{"formula": "HfHg", "sg": "#129", "xc": "DFT (r2SCAN)", "volume of the unit cell [Å³]": 85.68, "number of atoms in the cell": 4}
{"formula": "Fe5Rh", "sg": "#12", "xc": "DFT (r2SCAN)", "volume of the unit cell (Z = 2) [Å³]": 147.4}
{"formula": "Hg4ZnSeTe4", "sg": "#160", "xc": "Stillinger-Weber (force field)", "volume of the unit cell (hexagonal axes) [Å³]": 942.0, "number of formula units Z": 3}
{"formula": "V4Ni2C", "sg": "#227", "xc": "DFT (r2SCAN)", "volume of the unit cell [Å³]": 1284, "number of atoms in the cell": 112, "volume per atom [Å³]": 11.46}
{"formula": "Sc2Pd3", "sg": "#63", "xc": "DFT (r2SCAN)", "volume of the unit cell (Z = 4) [Å³]": 342.4}
{"formula": "GeSi4", "sg": "#141", "xc": "r2SCAN+SOC", "volume of the unit cell [Å³]": 412.2, "number of formula units Z": 4}
{"formula": "Mn6Co13Ga4Al9", "sg": "#166", "xc": "DFT (r2SCAN)", "volume of the unit cell (hexagonal axes, 96 atoms) [Å³]": 1164}
{"formula": "Sc2BiO2", "sg": "#139", "xc": "OFR2", "volume of the unit cell (10 atoms) [Å³]": 167.9}
{"formula": "Mn6Si5", "sg": "#72", "xc": "DFT (r2SCAN)", "volume of the unit cell [Å³]": 542.1, "number of formula units Z": 4}
{"formula": "RuSn2", "sg": "I4/mcm", "xc": "HISS", "volume of the unit cell [Å³]": 227.7, "number of formula units Z": 4}
{"formula": "Ba2LiAuAs2", "sg": "#187", "xc": "PET-OMat-S (machine-learned potential)", "volume of the unit cell [Å³]": 167.8, "number of atoms in the cell": 6}
{"formula": "Cd2Mg2SSe3", "sg": "Amm2", "xc": "DFT (r2SCAN)", "volume of the unit cell (16 atoms) [Å³]": 425.6, "volume per atom [Å³]": 26.60}